With r2SCAN meta-GGA, we obtain for MnCoGa in I4mm (transition: Curie) an energy of disordered spins above the order of 204 meV per spin, a share of their size that disordered spins keep of 95 % and a change of pressure as the spins disorder of 0.7 GPa.
Calculations on TiMn in Pm-3m (transition: Curie) with r2SCAN meta-GGA yield an energy of disordered spins above the order of 106 meV per spin, a share of their size that disordered spins keep of 93 % and a change of pressure as the spins disorder of -1.0 GPa.